- BaCu9Si4 [I4/mcm]: r²SCAN unit cell volume 774.5 Å³, number of formula units Z 4, volume per atom 13.83 Å³
- MgInBr3 [Pm-3m]: r2SCAN+rVV10 unit cell volume 144.1 Å³, number of formula units Z 1
- Zn2LaSi2 [P4/mmm]: r²SCAN unit cell volume 93.74 Å³, number of formula units Z 1, volume per atom 18.75 Å³
- Mg2CdHgSe4 [Pm]: SevenNet-0 (machine-learned potential) unit cell volume 240.1 Å³, number of atoms in the cell 8
- La2AlGe [Amm2]: MACE-MPA-0 (machine-learned potential) unit cell volume 221.5 Å³, number of atoms in the cell 8
- body-centered cubic elemental rubidium: revPBE+D3 unit cell volume (2 atoms) 179.6 Å³
- Cu3TaTe2Se2 [Cmm2]: r2SCAN+rVV10 unit cell volume 383.0 Å³, number of atoms in the cell 16
- SrAg2Te2 [Fmmm]: optPBE-vdW unit cell volume 569.3 Å³, number of atoms in the cell 20, volume per atom 28.46 Å³
- Co3Pt2Pd3 [P4mm]: PBEsol unit cell volume 106.0 Å³, number of atoms in the cell 8
- Ag8Pb [I4/mmm]: PET-OMAD-S (machine-learned potential) unit cell volume 320.2 Å³, number of formula units Z 2, volume per atom 17.79 Å³
- La2PdPtGa4Al8 [I4/mmm]: HSE06 unit cell volume 605.0 Å³, number of formula units Z 2, volume per atom 18.91 Å³
- TiNb [Pmm2]: HISS (remark: doubtful: it relaxed to a cell whose proportions differ from the given one's by over 8%) unit cell volume (Z = 4) 141.6 Å³, volume per atom 17.70 Å³
- NiPt2B [Pnma]: r²SCAN unit cell volume 195.7 Å³, number of atoms in the cell 16, volume per atom 12.23 Å³
- PdAu2Zn2 [R-3m]: HSE06 unit cell volume (hexagonal axes) 234.6 Å³, number of atoms in the cell 15
- HfAg5 [P-62m]: LDA unit cell volume (6 atoms) 99.74 Å³
- diiron silicide [P-3m1]: r²SCAN unit cell volume 63.36 Å³, number of atoms in the cell 6